Compound  Space group  Functional  Result
C₆H₆N₂O₂Te  P-1, no. 2  rVV10  unit cell volume (34 atoms) 389.3 Å³
Al₃InN₄  Pm-3m, no. 221  DFT-LDA  unit cell volume 75.36 Å³; number of formula units Z 1
Ag2ZnSnS2Te2  Fmm2  MACE-MPA-0 (machine-learned potential)  unit cell volume (32 atoms) 896.2 Å³; volume per atom 28.01 Å³
MgY2Cu  P4/mmm  MACE-MPA-0 (machine-learned potential)  unit cell volume 97.59 Å³; number of atoms in the cell 4
Nd₃NiGaSe₇  P6₃, no. 173  GGA-PBE  unit cell volume (Z = 2) 599.0 Å³
HfZrTiTeS5  P1  rVV10  unit cell volume (9 atoms) 213.5 Å³
Ga₅Te₆Cl₃  Pm, no. 6  r2SCAN+rVV10  unit cell volume (Z = 1) 461.6 Å³; volume per atom 32.97 Å³
La₄SnSbSe₂  P2/m, no. 10  r2SCAN+rVV10  unit cell volume 254.1 Å³; number of atoms in the cell 8
LiFeZr₂O₆  R3, no. 146  HSE06 hybrid DFT  unit cell volume (hexagonal axes) 343.8 Å³; number of atoms in the cell 30
TaMo₃  P4/mmm, no. 123  EAM (force field)  unit cell volume 64.43 Å³; number of formula units Z 1
YScCu₂O₂Te₂  P4mm, no. 99  r2SCAN meta-GGA  unit cell volume (Z = 1) 141.9 Å³; volume per atom 17.74 Å³
Ga₄AsPSb₂  I-4, no. 82  DFT-LDA  unit cell volume (16 atoms) 385.6 Å³; volume per atom 24.10 Å³
MgAl₂S₄ (magnesium thioaluminate)  R-3m, no. 166  r2SCAN+D3(BJ)  unit cell volume (hexagonal axes) 426.4 Å³; number of formula units Z 3
NaSbSe₂  R-3m, no. 166  r2SCAN+rVV10  unit cell volume (hexagonal axes) 304.4 Å³; number of atoms in the cell 12
CuAu₇  I4/mmm, no. 139  r2SCAN meta-GGA  unit cell volume 269.8 Å³; number of atoms in the cell 16
TaS₃ (tantalum trisulfide)  C2/m, no. 12  r2SCAN+D4  unit cell volume 952.8 Å³; number of formula units Z 12
InBN₂  R3m, no. 160  PET-MAD-S 1.6 (machine-learned potential)  unit cell volume (hexagonal axes) 126.5 Å³; number of atoms in the cell 12
Ir₂B₃  P6₃/mmc, no. 194  r2SCAN meta-GGA  unit cell volume (Z = 2) 102.2 Å³
Ca₂Mg₄Pd₃Pt  Amm2, no. 38  GGA-PBEsol  unit cell volume (20 atoms) 408.1 Å³
rocksalt lead telluride  -  SevenNet-l3i5 (machine-learned potential)  unit cell volume (Z = 4) 283.3 Å³
Ba₂SrHfTi₂O₉  Cmmm, no. 65  GGA-PBE  unit cell volume (30 atoms) 404.3 Å³
ZnTe (zinc telluride)  P-3m1, no. 164  r2SCAN+rVV10  unit cell volume 113.0 Å³; number of atoms in the cell 4
TiCoNiZn  F-43m, no. 216  HSEsol  unit cell volume 187.6 Å³; number of formula units Z 4
SrZnSi  P6₃/mmc, no. 194  vdW-DF-cx  unit cell volume 139.8 Å³; number of atoms in the cell 6